When BaPd2Zn2 [Fmmm, orthorhombic] is calculated with DFT-HSE06, the unit-cell volume (Z = 4) is 433.4 Å³.